First-principles data

monoclinic BiPd8Te2 (Cm, No. 8) by r2SCAN => states at the Fermi level per eV per atom of its element (Pd 4d) 0.34, states at the Fermi level per eV per atom of its element (Bi 6s) 0.11, states at the Fermi level per eV per atom of its element (Bi 6p) 0.46, states at the Fermi level per eV per atom of its element (Te 5s) 0.13, states at the Fermi level per eV per atom of its element (Te 5p) 0.50
lautarite calcium iodate by r2SCAN => electron mass (along [10−1]) 2.4 m_e, electron mass (along b) 3.0 m_e, electron mass (at 14° from [101]) 3.6 m_e
orthorhombic MgYSi3 (Cmcm, No. 63) by r2SCAN => shear modulus 28.0 GPa, Young's modulus 75.1 GPa, Poisson ratio 0.34, density 3.44 g/cm³, hydrostatic bulk modulus 76.1 GPa, universal anisotropy index 1.9
monoclinic Ba2SiTe4 (P21/m, No. 11), holes in the valence band by r2SCAN + spin-orbit coupling => Seebeck coefficient at 600 K (doping 1e+18 per cm³) 555 μV/K, Seebeck coefficient at 600 K (doping 1e+19 per cm³) 359 μV/K, Seebeck coefficient at 600 K (doping 1e+20 per cm³) 179 μV/K, Seebeck coefficient at 600 K (doping 1e+21 per cm³) 56 μV/K
VCrO2 (R-3m) by r2SCAN (remark: not the ground state; doubtful: it relaxed to a cell whose proportions differ from the given one's by over 8%; without LO-TO splitting) => top optical phonon 658 cm⁻¹
Zn2WO4 (C2/c), (001) surface, 4.3 Å film by r2SCAN (remark: doubtful: the cells may differ in a second way, such as a distortion that only some of them made, so their differences needn't come from the stated change) => surface electron affinity 4.08 eV
Pd7SnSb2 (I4/mmm) by r2SCAN => absorption of a small sphere in water (400 to 700 nm) 21 μm²/μm³, absorption of a small sphere in water (700 to 1350 nm) 4.3 μm²/μm³
tetragonal AlZnCo2 (P4/mmm, No. 123) by r2SCAN + spin-orbit coupling => orbital moments (spins along [110], Co) 0.048 μB
Sc2ZrCo9 (R-3m) by r2SCAN => log moment slope with log volume 1.10, hydrostatic bulk modulus 148 GPa
Au2O3(010) [Fdd2] with a TiO2(101) [I41/amd] overlayer by r2SCAN+rVV10 => work of separation 2.17 J/m², shortest distance across 2.00 Å, interface dipole 0.168 eV
trigonal GaInSc2O6 (P-3m1, No. 164), -3% strain along the [0001] axis, no transverse cell relaxation by HSE06 => mean distance to the nearest neighbour 2.042 Å, shortest distance from O to its first shell of neighbours 1.946 Å, longest distance from O to its first shell of neighbours 2.191 Å
tetragonal K3SeO4F (I4/mcm, No. 140) by r2SCAN => hole mass (in the ab plane) 3.1 m_e, hole mass (along c) 7.3 m_e
tetragonal Ga5IrLa (P4/mmm, No. 123) by r2SCAN => lowest optical phonon at the zone centre (negative if imaginary) 61.60 cm⁻¹
cubic Zn8TeSe7 (F-43m, No. 216) by G0W0 with spin-orbit coupling => calculated band gap 2.24 eV
tetragonal BiSnO2Cl (I4mm, No. 107) by HSE06 => calculated smallest direct gap 2.444 eV, hole mass (harmonic mean over directions) 2.214 m_e
tetragonal Rh2CaGe2 (I4/mmm, No. 139) by r2SCAN => rms displacement along one axis at 298 K (Ca) 0.093 Å, rms displacement along one axis at 298 K (Rh) 0.069 Å, rms displacement along one axis at 298 K (Ge) 0.073 Å